With HSE, we obtain for TaNbWMo3 in Pm (remark: doubtful: it includes the strain energy of another functional's geometry) a heat of formation of -0.15 eV atom⁻¹.
Calculations on Heusler Pd2TiSn in Fm-3m with optB86b-vdW yield a heat of formation of -0.61 eV atom⁻¹.